According to r2SCAN, Mg2AsN3 (space group Cmc21) has a crystal density of 3.83 g/cm^3, a signed distance to the hull of all other phases (positive above) of -139 meV atom⁻¹ and a cohesive energy per atom of 4.10 eV per atom. According to r2SCAN, orthorhombic ZrTi$_{2}$Co (space group Cmcm) has a crystal density of 6.06 g/cm^3, a signed distance to the hull of all other phases (positive above) of 65 meV atom⁻¹, a cohesive energy per atom of 5.09 eV per atom and a Fermi-level density of states of 1.22 per eV per atom. According to r2SCAN, hexagonal Hf$_{6}$PtAl$_{2}$ (space group P$\bar{6}$2m) has a crystal density of 12.09 g/cm^3, a signed distance to the hull of all other phases (positive above) of -7 meV atom⁻¹, a cohesive energy per atom of 6.19 eV per atom and a Fermi-level density of states of 0.70 per eV per atom. At the r2SCAN+rVV10 level, amorphous Ge34Te42Se24 (remark: a learned potential made the glass) shows a mass per unit volume of 5.027 g/cm^3, an E-modulus of 20.545 GPa, a mean coordination number ⟨r⟩ of 2.700, an average bond length d$_{avg}$ of 2.559 Å and a formation energy per atom (E$_{form}$) of -0.036 eV per atom. At the r2SCAN level, orthorhombic TaNiP (space group Pnma) shows a crystal density of 11.76 g/cm^3, a signed distance to the hull of all other phases (positive above) of 0 meV atom⁻¹, a cohesive energy per atom of 6.14 eV per atom and a Fermi-level density of states of 0.13 per eV per atom. According to r2SCAN, Fe$_{0.72}$P$_{0.17}$Co$_{0.11}$ metallic glass (remark: a learned potential made the glass) has a mass per unit volume of 7.317 g/cm^3, a mean coordination number ⟨r⟩ of 12.35, an average bond length d$_{avg}$ of 2.557 Å and a formation energy per atom (E$_{form}$) of -0.085 eV per atom. At the r2SCAN+U level, YCu3O3 (space group Im-3) shows a crystal density of 5.91 g/cm^3 and a signed distance to the hull of all other phases (positive above) of 62 meV atom⁻¹. At the r2SCAN level, orthorhombic LiSi$_{3}$N$_{4}$ (space group Pbcn) shows a crystal density of 2.92 g/cm^3, a signed distance to the hull of all other phases (positive above) of 52 meV atom⁻¹ and a cohesive energy per atom of 5.56 eV per atom. At the r2SCAN+D3(BJ) level, monoclinic ordered Ta$_{0.5}$Nb$_{0.5}$S$_{2}$ (space group P2/m) shows a crystal density of 5.622 g/cm^3, an average nearest-neighbour interatomic distance of 2.463 Å, a unit cell dimension a of 5.833 Å, a b of 3.366 Å, a c lattice constant of 6.345 Å and a conventional unit-cell parameter β of 107.5 deg. At the r2SCAN+rVV10 level, NaYZn2S4 (space group P-3m1) shows a crystal density of 3.66 g/cm^3, a signed distance to the hull of all other phases (positive above) of 68 meV atom⁻¹ and a cohesive energy per atom of 4.14 eV per atom. According to r2SCAN, tetragonal VRu$_{4}$Si$_{3}$ (space group P4/mmm) has a crystal density of 8.91 g/cm^3. According to r2SCAN, tetragonal V$_{2}$Ga (space group P4/nmm) has a crystal density of 6.56 g/cm^3, a signed distance to the hull of all other phases (positive above) of 187 meV atom⁻¹, a cohesive energy per atom of 4.16 eV per atom and a Fermi-level density of states of 0.42 per eV per atom. At the r2SCAN+rVV10 level, triclinic KAg$_{3}$Sn$_{4}$Ge$_{3}$Si$_{3}$As$_{12}$ (space group P1) shows a crystal density of 5.41 g/cm^3, a signed distance to the hull of all other phases (positive above) of 30 meV atom⁻¹ and a cohesive energy per atom of 3.48 eV per atom. According to r2SCAN+rVV10, a-Se$_{0.52}$Ge$_{0.35}$Sb$_{0.13}$ (remark: a learned potential made the glass) has a mass per unit volume of 4.875 g/cm^3, an E-modulus of 25.584 GPa, a mean coordination number ⟨r⟩ of 2.893, an average bond length d$_{avg}$ of 2.538 Å and a formation energy per atom (E$_{form}$) of -0.134 eV per atom. At the r2SCAN level, rhombohedral Ca$_{2}$ZnAl$_{3}$ (space group R$\bar{3}$m) shows a crystal density of 3.022 g/cm^3, an average nearest-neighbour interatomic distance of 2.948 Å, a unit cell dimension a of 5.637 Å, a c lattice constant of 13.57 Å and a Zn-site bond length averaged over the 6 nearest neighbours of 2.786 Å. At the r2SCAN level, amorphous W79B21 (remark: a learned potential made the glass) shows a volumetric mass density of 17.3 g/cm^3. At the r2SCAN level, L12 TiCo3 (space group Pm-3m) shows a crystal density of 8.08 g/cm^3, a cohesive energy per atom of 4.88 eV per atom and a Fermi-level density of states of 0.85 per eV per atom. At the r2SCAN level, monoclinic YIr$_{2}$O$_{6}$ (space group C2/m) shows a crystal density of 8.49 g/cm^3, a cohesive energy per atom of 5.59 eV per atom and a Fermi-level density of states of 0.365 per eV per atom. According to r2SCAN, rhombohedral Sr$_{2}$Ca(BO$_{3}$)$_{2}$ (space group R$\bar{3}$m) has a crystal density of 3.91 g/cm^3. According to r2SCAN, orthorhombic Y$_{5}$B (space group Cmcm) has a crystal density of 4.50 g/cm^3, a signed distance to the hull of all other phases (positive above) of 79 meV atom⁻¹, a cohesive energy per atom of 4.54 eV per atom and a Fermi-level density of states of 0.93 per eV per atom. Measurements on HfGeTe (P4/nmm) find a density of 9.88 g/cm³ (tetragonal, X-ray density). At the r2SCAN+D4 level, tetragonal HfGeTe (space group P4/nmm) shows a crystal density of 9.88 g/cm^3, a signed distance to the hull of all other phases (positive above) of 22 meV atom⁻¹ and a Fermi-level density of states of 0.12 per eV per atom. According to r2SCAN0, monoclinic Ba$_{7}$Ca$_{8}$ZnO$_{16}$ (space group Pm) has a crystal density of 4.79 g/cm^3 and a signed distance to the hull of all other phases (positive above) of 123 meV atom⁻¹. At the r2SCAN level, monoclinic La$_{6}$Ti$_{5}$TcSb$_{5}$AsO$_{36}$ (space group C2) shows a crystal density of 5.53 g/cm^3, a signed distance to the hull of all other phases (positive above) of 21 meV atom⁻¹ and a cohesive energy per atom of 5.91 eV per atom. At the r2SCAN level, tetragonal Co$_{8}$Ni (space group I4/mmm) shows a crystal density of 9.05 g/cm^3, a cohesive energy per atom of 4.68 eV per atom and a Fermi-level density of states of 0.73 per eV per atom.